Computed values

Crystal & Functional & Remark & Result \\
\hline
tetragonal Cu$_{2}$ZnSiTe$_{4}$(110) grown on orthorhombic Si$_{2}$CN$_{4}$(100) & r²SCAN+rVV10 with HSE06 band edges & - & valence band step from the substrate to the film 2.24 eV; conduction band step from the substrate to the film -2.65 eV \\
P21/m ZrS3(001) on I41/amd TiO2(101) & r²SCAN+rVV10 with HSE06 band edges & - & valence band step from the substrate to the film 1.45 eV; conduction band step from the substrate to the film -0.18 eV \\
rhombohedral NaInS$_{2}$(10$\bar{1}$4) grown on rhombohedral TlBiS$_{2}$(01$\bar{1}$2) & r²SCAN+rVV10 with HSE06 band edges & - & valence band step from the substrate to the film -1.40 eV \\
P4/nmm LaOCl(001) on Pm-3m BaSnO3(100) & r²SCAN+rVV10 with HSE06 band edges & - & valence band step from the substrate to the film -1.93 eV; conduction band step from the substrate to the film 1.09 eV \\
tetragonal GeO$_{2}$(100) grown on rock-salt LiF(100) & r²SCAN+rVV10 with HSE06 band edges & - & valence band step from the substrate to the film -0.0216 eV; conduction band step from the substrate to the film -8.12 eV \\
tetragonal AlGaAs$_{2}$(100) [zincblende (110)] grown on monoclinic Cu$_{2}$GeSe$_{3}$(010) & r²SCAN+rVV10 with HSE06 band edges & - & valence band step from the substrate to the film -0.381 eV; conduction band step from the substrate to the film 0.886 eV \\
monoclinic Y$_{2}$SiO$_{5}$(10$\bar{1}$) grown on orthorhombic SrZnO$_{2}$(101) & r²SCAN+rVV10 with HSE06 band edges & - & valence band step from the substrate to the film -0.87 eV; conduction band step from the substrate to the film 1.84 eV \\
half-Heusler YPtSb(110) grown on fluorite CaF$_{2}$(110) & r²SCAN+rVV10 with HSE06 band edges & - & valence band step from the substrate to the film 6.54 eV; conduction band step from the substrate to the film -2.31 eV \\
chalcopyrite MgGeAs$_{2}$(100) grown on hexagonal ZnO(10$\bar{1}$0) & r²SCAN+rVV10 with HSE06 band edges & - & valence band step from the substrate to the film 2.45 eV; conduction band step from the substrate to the film 1.44 eV \\
bismuth vanadate (010) [C2/c] covered by copper zinc germanium sulfide (001) [I$\bar{4}$2m] & r²SCAN+rVV10 with HSE06 band edges & - & valence band step from the substrate to the film 2.09 eV; conduction band step from the substrate to the film 0.610 eV \\
tetragonal ZnSnAs$_{2}$(110) grown on cubic AlAs(110) & DFT-HSE06 & not checked against measurements & valence band step from the substrate to the film 0.62 eV; conduction band step from the substrate to the film -0.70 eV \\
cubic NaCl(100) grown on β-Ba$_{2}$TiO$_{4}$(001) & r²SCAN+rVV10 with HSE06 band edges & - & valence band step from the substrate to the film -0.888 eV; conduction band step from the substrate to the film 0.0325 eV \\
I4/mmm SnF4(001) on Pm-3m SrZrO3(100) & r²SCAN+rVV10 with HSE06 band edges & - & valence band step from the substrate to the film -4.46 eV; conduction band step from the substrate to the film -3.77 eV \\
cubic KBr(110) grown on trigonal CaZn$_{2}$P$_{2}$(10$\bar{1}$1) & r²SCAN+rVV10 with HSE06 band edges & - & valence band step from the substrate to the film -3.40 eV; conduction band step from the substrate to the film 0.619 eV \\
monoclinic BaBiO$_{3}$(111) grown on chalcopyrite CuAlTe$_{2}$(110) & r²SCAN+rVV10 with HSE06 band edges & - & valence band step from the substrate to the film -0.38 eV; conduction band step from the substrate to the film -1.91 eV \\
orthorhombic Sc$_{2}$Se$_{3}$(001) grown on cubic CdF$_{2}$(110) & r²SCAN+rVV10 with HSE06 band edges & - & valence band step from the substrate to the film 5.00 eV; conduction band step from the substrate to the film 1.02 eV \\
orthorhombic Gd$_{3}$GaO$_{6}$(110) grown on trigonal GeO$_{2}$(10$\bar{1}$0) & r²SCAN+rVV10 with HSE06 band edges & 4f levels left out & valence band step from the substrate to the film 1.79 eV; conduction band step from the substrate to the film 1.68 eV \\
rock-salt KH(100) grown on tetragonal CuGaSe$_{2}$(110), coincidence cell 2 & r²SCAN+rVV10 with HSE06 band edges & - & valence band step from the substrate to the film -0.126 eV; conduction band step from the substrate to the film 3.02 eV \\
P-4m2 Si3Ge(112) [diamond structure (110)] on Pnma YScO3(100) & r²SCAN+rVV10 with HSE06 band edges & - & valence band step from the substrate to the film 3.64 eV; conduction band step from the substrate to the film -1.83 eV \\
cubic CeO$_{2}$(111) grown on tetragonal Bi$_{2}$O$_{2}$Se(101) & r²SCAN+rVV10 with HSE06 band edges & - & valence band step from the substrate to the film -2.40 eV \\
cubic GaP(110) grown on tetragonal WO$_{3}$(001), coincidence cell 2 & r²SCAN+rVV10 with HSE06 band edges & - & valence band step from the substrate to the film 1.31 eV; conduction band step from the substrate to the film 1.86 eV \\
zinc-blende BeTe(110) grown on tetragonal ZnSiAs$_{2}$(110) & r²SCAN+rVV10 & not checked against measurements & valence band step from the substrate to the film -0.06 eV; conduction band step from the substrate to the film 0.64 eV \\
tetragonal WO$_{3}$(001) grown on rhombohedral Bi$_{2}$Te$_{3}$(0001) & r²SCAN+rVV10 with HSE06 band edges & - & valence band step from the substrate to the film -2.31 eV \\
P42/mnm SnO2(100) on Fmmm Cs2P3(001) & r²SCAN+rVV10 with HSE06 band edges & - & valence band step from the substrate to the film -2.97 eV; conduction band step from the substrate to the film -1.51 eV \\
hexagonal CdSe(11$\bar{2}$0) grown on monoclinic YTaO$_{4}$(010) & r²SCAN+rVV10 with HSE06 band edges & - & valence band step from the substrate to the film 2.71 eV; conduction band step from the substrate to the film -1.46 eV \\
hexagonal AlN(11$\bar{2}$0) grown on HfO$_{2}$(010) [Pbca] & r²SCAN+rVV10 with HSE06 band edges & - & valence band step from the substrate to the film 0.94 eV; conduction band step from the substrate to the film 0.58 eV \\
wolframite NiWO$_{4}$(120) grown on cubic HfO$_{2}$(110) & r²SCAN+rVV10 with HSE06 band edges & - & valence band step from the substrate to the film -0.04 eV; conduction band step from the substrate to the film -1.59 eV \\
Pnma SrSnO3(010) on Fm-3m NaBr(100) & r²SCAN+rVV10 with HSE06 band edges & - & valence band step from the substrate to the film -0.771 eV; conduction band step from the substrate to the film -2.53 eV \\
orthorhombic Si$_{2}$N$_{2}$O(110) grown on TiO$_{2}$(110) [P4$_{2}$/mnm] & r²SCAN+rVV10 with HSE06 band edges & - & valence band step from the substrate to the film 1.27 eV; conduction band step from the substrate to the film 4.54 eV \\
rhombohedral Ba$_{2}$NF(10$\bar{1}$4) grown on α-Nd$_{2}$S$_{3}$(100) & r²SCAN+rVV10 with HSE06 band edges & 4f levels left out & valence band step from the substrate to the film 0.97 eV; conduction band step from the substrate to the film 1.38 eV \\
Pbam PbZrO3(100) on R-3m NaInS2(10-14) & r²SCAN+rVV10 with HSE06 band edges & - & valence band step from the substrate to the film -0.14 eV; conduction band step from the substrate to the film 0.59 eV \\
cubic KBr(100) grown on hexagonal BN(0001) & r²SCAN+rVV10 with HSE06 band edges & - & valence band step from the substrate to the film 0.306 eV; conduction band step from the substrate to the film 0.305 eV \\